DFT results

formula  space group  case  theory  remark  result  measured
SnPtAuIn  P3m1, trigonal  -  r2SCAN  -  volume 21 Å³/atom  -
LaIr2Si2  P4/nmm  -  PBE  -  shear modulus 63.5 GPa; Young's modulus 169 GPa  -
MgMoB4  P6/mmm  -  r2SCAN  -  density 5.00 g/cm³; cohesive energy 5.67 eV/atom; states at Fermi level 0.16 per eV per atom  -
AuLaBa  Cmcm, orthorhombic  -  PBE  -  magnetic moment 0.0 μB/atom  -
elpasolite GaNaRb₂F₆  -  -  r2SCAN  -  formation energy -3.1 eV/atom  -
Cs₃SbTe₄  I4̄3m, cubic  -  HSE06  -  computed least direct gap 1.64 eV  -
K2CrMnP2  Pccm  -  r2SCAN  -  volume 23 Å³/atom  -
K2Pt5Br12  P-1  -  r²SCAN+rVV10  -  density 6.19 g/cm³; energy above competing phases 99 meV/atom; cohesive energy 3.22 eV/atom  -
Ruddlesden–Popper TiYNaO₄  P4̄2₁m, tetragonal  -  r2SCAN  -  formation energy -3.3 eV/atom  -
Ta₃Sc₂C₅  C2/m, monoclinic  -  PBE  -  magnetic moment 0.0 μB/atom  -
SnGd₂O₂Br₄  P3̄m1, trigonal  -  r2SCAN  -  density 5.54 g/cm³; energy above competing phases 61 meV/atom; cohesive energy 4.81 eV/atom  -
MgCdCl₄  C2/m, monoclinic  -  PBEsol+D3(BJ)  -  electron effective mass 0.43 m_e  -
SiC  P-6m2  -  PBEsol on HSE06 bands with spin–orbit coupling  -  electron mobility at 300 K (mean over directions) 217.0 cm²/(V s); electron mobility at 300 K (in the basal plane) 286.3 cm²/(V s); electron mobility at 300 K (along c) 78.43 cm²/(V s); electron mobility at 300 K (in the strained plane, on average) 286.3 cm²/(V s); electron mobility at 300 K (normal to the strained plane) 78.43 cm²/(V s); hole mobility at 300 K (mean over directions) 63.43 cm²/(V s)  SiC (4H, P63mc): electron mobility 1000 cm²/(V s) (in the basal plane, 298 K, low doping), electron mobility 1000 cm²/(V s) (along c, 298 K, light doping, 1e14 cm-3); SiC (phase not stated): hole mobility 120 cm²/(V s); SiC (α): electron mobility 400 cm²/(V s) (300 K, pure material, phonon-limited)
Na3Mg2NbO6  C2/m  -  r2SCAN  -  volume 11 Å³/atom  -
BeBF₅  C2, monoclinic  -  r²SCAN+rVV10  -  formation energy -3.2 eV/atom  -
Nb₇C  I4/mmm, tetragonal  -  r²SCAN+rVV10  -  formation energy -0.2 eV/atom  -
SnSSe  P3m1, trigonal  sheet, number of layers: 3  PBE+D3(BJ)  -  cleavage energy 0.4 J/m2  -
NbNiAl  F-43m  -  r2SCAN  -  volume 16 Å³/atom  -
Cs2NiAuO4  P-1  double counting: following, kelvin: 600  PBEsol+DMFT at 600 K, paramagnetic  -  paramagnet's gap by DMFT 1.5 eV; paramagnet's largest lasting local moment along one axis by DMFT 1.1 μB; largest instantaneous local moment along one axis by DMFT 1.34 μB  -
SnZnCdO₄  Pmc2₁, orthorhombic  under 8 GPa  PW91  doubtful  hole mass (harmonic mean over directions) 2.286 m_e  -
NbTaN₂  P6̄m2, hexagonal  -  PBE  -  volume 11 Å³/atom  -
Rh₂O₃  R3̄c, rhombohedral  -  SevenNet-0+D3(BJ) (machine-learned potential)  -  volume 11 Å³/atom  -
α′-Ag3In  Pm-3m  -1.5% biaxial strain in the (001) plane  r2SCAN  doubtful: the k-mesh, or the interpolation on it, may be too coarse  energy relative to the unstrained cell -1.144 meV/atom; mean in-plane stress, positive in tension -0.258 GPa  -
B2 AlCo  -  -  r2SCAN  -  formation energy -0.5 eV/atom  formation enthalpy -108 kJ/mol